DFT results

In5GaN6 in P3m1 was studied in DFT (PBEsol), where its cell volume V (Z = 1) equals 178.2 Å³ and its volume per atom equals 14.85 Å³.

FrBiCl6 in R-3, No. 148 was studied in PET-MAD-S 1.6 (machine-learned potential), where its unit cell volume (hexagonal axes) equals 755.8 Å³ and its number of formula units Z equals 3.

Within DFT (PBE), WN in P63/mmc, No. 194 is found to have a volume of the conventional unit cell of 40.81 Å³ and a number of formula units Z of 2.

Within r2SCAN meta-GGA, Bi2Ga4O9 in Pbam is found to have a unit cell volume of 390.9 Å³ and a number of formula units Z of 2.

Within DFT (PBEsol), galena (PbS) in Fm-3m, No. 225 is found to have a conventional cell volume of 206.2 Å³ and a number of formula units Z of 4.

Cd3HgZn2Te6 in P3m1, No. 156 was studied in PET-OMat-S (machine-learned potential), where its unit cell volume equals 409.6 Å³, its number of formula units Z equals 1 and its volume per atom equals 34.13 Å³.

KV4O8 in C2/m, No. 12 was studied in r2SCAN+U, where its cell volume equals 291.5 Å³ and its number of formula units Z equals 2.

PdNi2Au3Sn6 in P-3m1 was studied in r2SCAN meta-GGA, where its cell volume V (Z = 1) equals 241.6 Å³.

Y2Ir2In in Immm, No. 71 was studied in vdW-DF2, where its conventional cell volume (Z = 2) equals 233.6 Å³.

Within MACE-MPA-0 (machine-learned potential), Ni3Pd in R-3m, No. 166 is found to have a volume of the conventional unit cell (hexagonal axes) of 146.6 Å³ and a number of formula units Z of 3.

TaMo2Ga2B4 in Pmma, No. 51 was studied in r2SCAN meta-GGA, where its unit cell volume (18 atoms) equals 193.9 Å³ and its volume per atom equals 10.77 Å³.

Within MACE-MPA-0 (machine-learned potential), Rb3OsS4 in I4/mmm, No. 139 (remark: doubtful: it relaxed to a cell whose proportions differ from the given one's by over 8%) is found to have a unit cell volume (Z = 2) of 523.3 Å³ and a volume per atom of 32.70 Å³.

Within r2SCAN+D3(BJ), CSe2 in P42/mnm, No. 136 is found to have a volume of the conventional unit cell (6 atoms) of 184.5 Å³.

Within r2SCAN+rVV10, NaBiNi2O6 in P312 is found to have a unit cell volume of 129.7 Å³ and a number of atoms in the cell of 10.

In4GaAs2Bi3 in R3m, No. 160 was studied in r2SCAN meta-GGA, where its cell volume (hexagonal axes, Z = 3) equals 992.6 Å³.

Within r2SCAN meta-GGA, LiOs in P-6m2, No. 187 is found to have a cell volume V (Z = 1) of 27.18 Å³.

Li2Te in P4/nmm, No. 129 was studied in SevenNet-l3i5 (machine-learned potential), where its unit-cell volume equals 129.5 Å³ and its number of formula units Z equals 2.

KNCO in R3m was studied in SevenNet-0 (machine-learned potential), where its unit cell volume (hexagonal axes, 12 atoms) equals 248.1 Å³.

Within r2SCAN meta-GGA, HfZrO4 in P-1, No. 2 is found to have a volume of the conventional unit cell (12 atoms) of 140.0 Å³.

Mg2AgZn in Fm-3m, No. 225 was studied in DFT (PBE), where its unit cell volume equals 292.6 Å³ and its number of formula units Z equals 4.

Within r2SCAN meta-GGA, V5W2 in R-3m, No. 166 is found to have a cell volume (hexagonal axes, Z = 3) of 293.5 Å³ and a volume per atom of 13.98 Å³.

Within HSE06+D3, baddeleyite-type ScOF is found to have a unit cell volume of 134.4 Å³ and a number of formula units Z of 4.

Co5Pt6Cu in Cmmm, No. 65 was studied in r2SCAN meta-GGA, where its cell volume V (Z = 2) equals 322.6 Å³.

Within r2SCAN meta-GGA, Sn3Cd3STe5 in Cm, No. 8 is found to have a unit cell volume (Z = 2) of 707.2 Å³ and a volume per atom of 29.47 Å³.

La4Zn4InGa3 in Pm was studied in HSE06 hybrid DFT, where its unit cell volume equals 283.0 Å³ and its number of formula units Z equals 1.

LaFeIrSi2 in I-4m2, No. 119 was studied in TM, where its conventional cell volume equals 165.9 Å³, its number of formula units Z equals 2 and its volume per atom equals 16.59 Å³.

Within r2SCAN meta-GGA, ScZrCoGe2 in C2/m, No. 12 is found to have a unit-cell volume of 337.0 Å³ and a number of atoms in the cell of 20.

Within DFT (PBEsol), MoRu3Si2 in P4/mmm, No. 123 is found to have a cell volume V (Z = 1) of 77.70 Å³.

CdZn2S2Te in Imm2 was studied in BEEF-vdW, where its cell volume equals 305.2 Å³ and its number of atoms in the cell equals 12.

TlSe-type InGaSe2 was studied in r2SCAN+rVV10, where its unit cell volume (16 atoms) equals 404.6 Å³.

Co2Pt2NiAl in P4mm, No. 99 was studied in r2SCAN meta-GGA, where its unit-cell volume (Z = 1) equals 76.38 Å³.

In2Al5As6Sb in R3m, No. 160 was studied in PET-OMAD-S (machine-learned potential), where its cell volume (hexagonal axes) equals 1052 Å³ and its number of atoms in the cell equals 42.